DFT results

With r2SCAN meta-GGA, we obtain for double perovskite BiO₆Sr₂Y an electric field gradient (EFG) Vzz at strontium nuclei of -5.11 ×10²¹ V/m², an asymmetry parameter of the electric field gradient at Sr of 0.07, an absolute value of eQV_zz/h at the strontium nucleus of 37.7 MHz, a maximum strontium nuclear quadrupole resonance (NQR) frequency of 6.27 MHz, an electric field gradient (EFG) Vzz at yttrium nuclei of 1.33 ×10²¹ V/m² and an asymmetry parameter of the electric field gradient at Y of 0.57.
With r2SCAN+U, we obtain for AgNiCl2F3 [C2/c] an electric field gradient (EFG) Vzz at chlorine nuclei of 25.5 ×10²¹ V/m², an asymmetry parameter of the electric field gradient at Cl of 0.52, an absolute value of eQV_zz/h at the chlorine nucleus of 50.3 MHz and a maximum chlorine nuclear quadrupole resonance (NQR) frequency of 26.3 MHz.
Calculations on hexagonal CsMgPO₄·6H₂O with r2SCAN+rVV10 yield an electric field gradient (EFG) Vzz at cesium nuclei of 2.56 ×10²¹ V/m², an asymmetry parameter of the electric field gradient at Cs of 0.00, an absolute value of eQV_zz/h at the cesium nucleus of 0.212 MHz, a maximum cesium nuclear quadrupole resonance (NQR) frequency of 0.046 MHz, an electric field gradient (EFG) Vzz at magnesium nuclei of 0.139 ×10²¹ V/m² and an asymmetry parameter of the electric field gradient at Mg of 0.00.
Calculations on Ga₅La₃Ni [P-62m, hexagonal] with r2SCAN meta-GGA yield an electric field gradient (EFG) Vzz at lanthanum nuclei of -6.40 ×10²¹ V/m², an asymmetry parameter of the electric field gradient at La of 0.78, an absolute value of eQV_zz/h at the lanthanum nucleus of 31.9 MHz, a maximum lanthanum nuclear quadrupole resonance (NQR) frequency of 6.38 MHz, an electric field gradient (EFG) Vzz at nickel nuclei of 2.75 ×10²¹ V/m² and an asymmetry parameter of the electric field gradient at Ni of 0.00.